Q: What does DFT (r2SCAN) give for Cs2TaOBr4Cl (I4mm) (remark: doubtful)?
A: The hole effective mass (harmonic mean over directions) is 1.144 m0.